Formula  Space group  Functional  Result
NaBi3O4I2  Amm2  HSE06 hybrid DFT  cell volume V 430.8 Å³; number of formula units Z 2; volume per atom 21.54 Å³
NaIrF6  R-3, No. 148  r2SCAN+rVV10  unit cell volume (hexagonal axes, 24 atoms) 325.9 Å³
Ta2Zr3VN6  P-6m2  optPBE-vdW  volume of the conventional unit cell 134.4 Å³; number of formula units Z 1
Zr5As2Te4  R-3m  r2SCAN+rVV10  cell volume V (hexagonal axes) 805.9 Å³; number of atoms in the cell 33; volume per atom 24.42 Å³
CsRbAgSb  P21/m, No. 11  r2SCAN meta-GGA  volume of the conventional unit cell 321.3 Å³; number of formula units Z 2; volume per atom 40.16 Å³
Li2BiNbO6  R-3, No. 148  MACE-MPA-0 (machine-learned potential)  cell volume (hexagonal axes) 357.0 Å³; number of atoms in the cell 30
Rh2NiCuAl6  Amm2, No. 38  PET-OMat-S (machine-learned potential)  conventional cell volume 274.7 Å³; number of atoms in the cell 20
lanthanum aluminate  I4/mcm, No. 140  vdW-DF  volume of the conventional unit cell 230.2 Å³; number of atoms in the cell 20
TaSi7C2Ge6  Imm2, No. 44  GFN1-xTB (tight binding)  cell volume (32 atoms) 622.6 Å³
MnTi2S6  C2/m, No. 12  r2SCAN meta-GGA  unit-cell volume 367.7 Å³; number of formula units Z 2
Ti2Ir3Al  P4/mmm, No. 123  AM05  volume of the conventional unit cell 84.82 Å³; number of atoms in the cell 6
CrTeMoO9  Amm2  GGA-PBE  cell volume V 331.6 Å³; number of atoms in the cell 24; volume per atom 13.81 Å³
Ca5Sb2As2  Cmce, No. 64  r2SCAN+rVV10  unit cell volume 987.8 Å³; number of atoms in the cell 36
Mg4HfN4  Cmcm, No. 63  r2SCAN meta-GGA  cell volume V (36 atoms) 463.3 Å³; volume per atom 12.87 Å³
CdZn4S5  R3m, No. 160  Stillinger-Weber (force field)  unit cell volume (hexagonal axes) 621.7 Å³; number of atoms in the cell 30
Zn11In  I41/amd, No. 141  r2SCAN meta-GGA  volume of the conventional unit cell 760.8 Å³; number of formula units Z 4